DFT results

Calculations on the Ag-Cu-Pd-Sn compound Ag<sub>2</sub>Cu<sub>3</sub>PdSn<sub>2</sub> in Pm with MACE-MPA-0 (machine-learned potential) yield a unit-cell volume of 131.4 Å³, a number of formula units Z of 1 and a volume per atom of 16.43 Å³.